| compound | theory | remark | result |
|---|---|---|---|
| crystalline NbTaC2 on amorphous HfO2 | r²SCAN | a learned potential made the glass | work function of the separated electrode 3.629 eV; unrelaxed W$_{ad}$ 1.975 J/m² |
| crystalline Ir3V on amorphous HfSiO4 with 7 O/nm² between them | r²SCAN | a learned potential made the glass | work function of the separated electrode 5.814 eV; unrelaxed W$_{ad}$ 1.485 J/m² |
| largely disordered CaTi on amorphous Al2O3 with 2 O/nm² between them | r²SCAN | a learned potential made the glass | work function of the separated electrode 2.856 eV; unrelaxed W$_{ad}$ 3.852 J/m² |
| Mn$_3$Co on amorphous Al$_2$O$_3$ | r²SCAN | a learned potential made the glass | work function of the separated electrode 4.356 eV; unrelaxed W$_{ad}$ 2.074 J/m² |
| largely disordered Zr$_3$V on amorphous HfO$_2$, with 4.5 O/nm² at the interface | r²SCAN | a learned potential made the glass | work function of the separated electrode 3.612 eV |
| crystalline Mo$_3$Au on amorphous ZrO$_2$, with 4.5 O/nm² at the interface | r²SCAN | a learned potential made the glass | work function of the separated electrode 5.641 eV; unrelaxed W$_{ad}$ 2.965 J/m² |
| crystalline Ru$_3$Cd on amorphous HfO$_2$, with 4.5 O/nm² at the interface | r²SCAN | a learned potential made the glass | work function of the separated electrode 5.427 eV; unrelaxed W$_{ad}$ 1.912 J/m² |
| largely disordered AlLu on amorphous HfO$_2$, with 4.5 O/nm² at the interface | r²SCAN | a learned potential made the glass | work function of the separated electrode 3.364 eV |
| Fe$_3$Hf on amorphous ZrO$_2$ | r²SCAN | a learned potential made the glass | work function of the separated electrode 3.751 eV; unrelaxed W$_{ad}$ 3.358 J/m² |
| crystalline Cr$_3$Be on amorphous ZrO$_2$, with 2 O/nm² at the interface | r²SCAN | a learned potential made the glass | work function of the separated electrode 4.968 eV; unrelaxed W$_{ad}$ 3.295 J/m² |
| largely disordered Ba3Ru on amorphous Al2O3 with 4.5 O/nm² between them | r²SCAN | a learned potential made the glass | work function of the separated electrode 2.467 eV |
| BeHf on amorphous ZrO$_2$ | r²SCAN | a learned potential made the glass | work function of the separated electrode 3.71 eV; unrelaxed W$_{ad}$ 4.33 J/m² |
| crystalline W3Ta on amorphous Al2O3 | r²SCAN | a learned potential made the glass | work function of the separated electrode 4.790 eV; unrelaxed W$_{ad}$ 2.699 J/m² |
| crystalline HfTiC$_2$ on amorphous ZrO$_2$, with 2 O/nm² at the interface | r²SCAN | a learned potential made the glass | work function of the separated electrode 4.758 eV; unrelaxed W$_{ad}$ 4.562 J/m² |
| Hf on amorphous HfSiO$_4$ | r²SCAN | a learned potential made the glass | work function of the separated electrode 3.421 eV; unrelaxed W$_{ad}$ 2.792 J/m² |
| BiRu on amorphous Al$_2$O$_3$ | r²SCAN | a learned potential made the glass | work function of the separated electrode 4.00 eV; unrelaxed W$_{ad}$ 0.128 J/m² |